{"compound": "SrZrF6", "space_group": "Cmme", "system": "(111) surface, ending in F over F and ZrF, from the bulk band edges", "method": "HSE06", "surface electron affinity [eV]": 1.84}
{"compound": "beta-Ga2O3", "space_group": "C2/m", "system": "Al on Ga's site next to S on O's site", "method": "PBE0", "remark": "Al_Ga–S_O(+6) can rearrange into a lower defect; Al_Ga–S_O(+6) may not be converged; the host may rearrange around Al_Ga–S_O(+4); the host may rearrange around Al_Ga–S_O(+6)", "transition level above valence band (+6/+4) [eV]": 0.89}